Calculated properties

We ran HSE06 on RuAuBi₂O₆ in R3 (remark: doubtful) and found that its unit-cell volume (hexagonal axes) is 434.9 Å³, its number of formula units Z is 3 and its volume per atom is 14.50 Å³.
We ran PBEsol on Ti4IrAl5 in P4/mmm and found that its cell volume (Z = 1) is 154.4 Å³.
We ran r2SCAN on Cu₂InGaO₄ in P-3m1 and found that its cell volume V is 98.48 Å³ and its number of formula units Z is 1.
When Zr₄Pt₂NiPd in Pm is calculated with r2SCAN, the unit-cell volume (8 atoms) is 148.1 Å³.